HSE06+D3 predicts that rhombohedral ordered Hf0.75Zr0.25S2 [R-3m] has a cell volume (hexagonal axes, 36 atoms) of 840.4 Å³ and a volume per atom of 23.34 Å³.

PET-MAD-S 1.6 (machine-learned potential) predicts that K2Te [Fm-3m] has a unit cell volume (12 atoms) of 542.1 Å³.

r2SCAN meta-GGA predicts that SrInP [P4/nmm] has a unit cell volume of 174.5 Å³ and a number of formula units Z of 2.

r²SCAN+rVV10 predicts that HgAu2SeS [P31] has a conventional cell volume of 378.8 Å³ and a number of formula units Z of 3.

r²SCAN+rVV10 gives tetragonal Ag2TlCs2Br7 [I4/mmm] a cell volume V of 792.0 Å³ and a number of atoms in the cell of 24.

DFT (PBE) predicts that Ga2Al2N3P [Cm] has a unit cell volume of 214.7 Å³, a number of formula units Z of 2 and a volume per atom of 13.42 Å³.

DFT (PBEsol) gives tetragonal Zn2CsAs2 [I4/mmm] a volume of the unit cell (10 atoms) of 246.2 Å³.

r2SCAN meta-GGA predicts that trigonal SnTa2Zr2C3Sb [P3m1] has a volume of the conventional unit cell (9 atoms) of 147.8 Å³.

DFT (PBE) predicts that orthorhombic InCd2C [Cmcm] has a unit cell volume of 350.3 Å³, a number of formula units Z of 4 and a volume per atom of 21.90 Å³.

MS2 gives Li3YSb2 [P-3m1] a cell volume (6 atoms) of 124.6 Å³ and a volume per atom of 20.77 Å³.

B3LYP gives orthorhombic Ga2EuSe4 [Fddd] a cell volume V of 6411 Å³ and a number of formula units Z of 32.

DFT (PBEsol) gives HgZnSTe [P3m1] a cell volume V of 106.3 Å³ and a number of atoms in the cell of 4.